GaB4Sb3P2 in R3m by DFT-PBEsol → near-Fermi-level density of states (DOS, window half-width ≈ 0.2 eV) 0.211 states/eV per atom
Sr4Pd2Au in R-3m by DFT-PBEsol → near-Fermi-level density of states (DOS, window half-width ≈ 0.2 eV) 0.567 states/eV per atom
Ti3MoIr2 in Cmmm, +1% isotropic strain within the (001) plane by DFT (r2SCAN) → near-Fermi-level density of states (DOS, window half-width ≈ 0.2 eV) 0.330 states/eV per atom, E_strained − E_unstrained 3.438 meV per atom, average of the two in-plane principal stresses (tension taken as positive) 3.946 GPa
WAgNi4 in F-43m by optB88-vdW → near-Fermi-level density of states (DOS, window half-width ≈ 0.2 eV) 1.038 states/eV per atom
CrCoP in Pnma, (0 1 0) slab, film 3.5 angstroms in thickness by DFT-PBEsol → near-Fermi-level density of states (DOS, window half-width ≈ 0.2 eV) 1.128 states/eV per atom, spin polarization around the Fermi energy 27.05 %, maximum local spin moment 2.231 μB
LaPt2GaGe in I4mm by r2SCAN+SOC → near-Fermi-level density of states (DOS, window half-width ≈ 0.2 eV) 0.679 states/eV per atom
Ta2FeCoCu4 in Cmmm by hybrid DFT (HSE06) → near-Fermi-level density of states (DOS, window half-width ≈ 0.2 eV) 0.302 states/eV per atom
YFeGa in P4/nmm by rMS-RPBEl → near-Fermi-level density of states (DOS, window half-width ≈ 0.2 eV) 0.594 states/eV per atom
orthorhombic PdGe, (1 1 0) slab, film 7.6 angstroms in thickness by hybrid DFT (HSE06) (remark: doubtful) → near-Fermi-level density of states (DOS, window half-width ≈ 0.2 eV) 0.322 states/eV per atom
ordered BaIr2In1.5Ga0.5 in P-4m2 by TM (remark: doubtful) → near-Fermi-level density of states (DOS, window half-width ≈ 0.2 eV) 0.475 states/eV per atom
WAl2Cu in P4/mmm by DFT (LDA) → near-Fermi-level density of states (DOS, window half-width ≈ 0.2 eV) 0.469 states/eV per atom
IrPt4Al5 in P4/mmm by BLYP → near-Fermi-level density of states (DOS, window half-width ≈ 0.2 eV) 0.349 states/eV per atom
Ti2FeIr2CoAl2 in P-4m2 by MVS (remark: doubtful) → near-Fermi-level density of states (DOS, window half-width ≈ 0.2 eV) 0.471 states/eV per atom, spin polarization around the Fermi energy -41.16 %, maximum local spin moment 2.027 μB
GeTa3C3Sn in Amm2 by HISS → near-Fermi-level density of states (DOS, window half-width ≈ 0.2 eV) 0.267 states/eV per atom
MgNbCo4Ga2 in P4/mmm by LAK → near-Fermi-level density of states (DOS, window half-width ≈ 0.2 eV) 0.547 states/eV per atom, spin polarization around the Fermi energy 19.60 %, maximum local spin moment 0.730 μB
MnFeInGa in Pmmm by hybrid DFT (HSE06) → near-Fermi-level density of states (DOS, window half-width ≈ 0.2 eV) 0.278 states/eV per atom, spin polarization around the Fermi energy 2.64 %, maximum local spin moment 4.201 μB
Pd2AgSb in P4/mmm by PBEsol+SOC → near-Fermi-level density of states (DOS, window half-width ≈ 0.2 eV) 0.458 states/eV per atom, mean Fermi velocity ⟨vF⟩ 6.250 10⁵ m/s
SrCu3Ag2 in P6/mmm by vdW-DF-cx (remark: doubtful) → near-Fermi-level density of states (DOS, window half-width ≈ 0.2 eV) 0.446 states/eV per atom
AgCu3Al3 in I4mm, lattice parameters set to AgCu3In3 values by MS-PBEl → near-Fermi-level density of states (DOS, window half-width ≈ 0.2 eV) 0.361 states/eV per atom
BaZnSb2 in P4/nmm, +1.6% isotropic strain within the (001) plane by DFT-PBEsol (remark: doubtful) → near-Fermi-level density of states (DOS, window half-width ≈ 0.2 eV) 0.171 states/eV per atom
AgAu2Al in Cm by DFT-PBEsol (remark: doubtful: it relaxed to a cell whose proportions differ from the given one's by over 8%) → near-Fermi-level density of states (DOS, window half-width ≈ 0.2 eV) 0.241 states/eV per atom, mean Fermi velocity ⟨vF⟩ 9.432 10⁵ m/s, modulus of rigidity (Hill average) 34.26 GPa, Hill-averaged Young's modulus 95.15 GPa, polarization-averaged intraband plasma energy 6.542 eV, product of resistivity and electron mean free path, averaged over directions 12.33 10⁻¹⁶ Ω m²
Ba2TiSnS6 in Fm-3m by DFT-PBEsol → near-Fermi-level density of states (DOS, window half-width ≈ 0.2 eV) 0.206 states/eV per atom, modulus of rigidity (Hill average) 34.87 GPa, Hill-averaged Young's modulus 89.89 GPa, C11 121.1 GPa, C12 45.85 GPa, C44 33.15 GPa
Ti6PtSn in Pm-3 by rSCAN → near-Fermi-level density of states (DOS, window half-width ≈ 0.2 eV) 1.008 states/eV per atom
TiNiCu2 in P2_1/m, +1% isotropic strain within the (001) plane by DFT (LDA) → near-Fermi-level density of states (DOS, window half-width ≈ 0.2 eV) 0.694 states/eV per atom
Sr2AgAuBi2 in P-4m2, +2% uniaxial strain along [100] by DFT (LDA) → near-Fermi-level density of states (DOS, window half-width ≈ 0.2 eV) 0.109 states/eV per atom
Au2Ag2Sn in C2/c by r2SCAN+SOC → near-Fermi-level density of states (DOS, window half-width ≈ 0.2 eV) 0.274 states/eV per atom
Zr3AlN in Cmcm, uniaxially strained by +2% along [010] by hybrid DFT (HSE06) → near-Fermi-level density of states (DOS, window half-width ≈ 0.2 eV) 0.396 states/eV per atom
Fe3Al in I4/mmm, -3% biaxial strain in the (001) plane by DFT-PBEsol → near-Fermi-level density of states (DOS, window half-width ≈ 0.2 eV) 0.970 states/eV per atom, spin polarization around the Fermi energy -44.06 %, maximum local spin moment 2.276 μB, E_strained − E_unstrained 5.222 meV per atom, average of the two in-plane principal stresses (tension taken as positive) -1.672 GPa [observed: unstrained Fe3Al (DO3, Fm-3m): ordered moment 2.18 μB (for Fe, 300 K, Fe_II site, spin moment, corrected to perfect atomic order)]
Ta7Mo, (100) thin film, ~9 Å thick ({110} of the parent cubic lattice) by hybrid DFT (HSE06) → near-Fermi-level density of states (DOS, window half-width ≈ 0.2 eV) 0.776 states/eV per atom
LaCu2Zn2 in I4/mmm, +2% isotropic strain within the (110) plane by DFT (r2SCAN) → near-Fermi-level density of states (DOS, window half-width ≈ 0.2 eV) 0.607 states/eV per atom, E_strained − E_unstrained 1.137 meV per atom, average of the two in-plane principal stresses (tension taken as positive) 0.558 GPa
Al2GaSb2As in I4mm by WC → near-Fermi-level density of states (DOS, window half-width ≈ 0.2 eV) 0.503 states/eV per atom
Ca3PdGa3Ge2 in P-62m, +3% isotropic strain within the (0001) plane by LAK → near-Fermi-level density of states (DOS, window half-width ≈ 0.2 eV) 0.269 states/eV per atom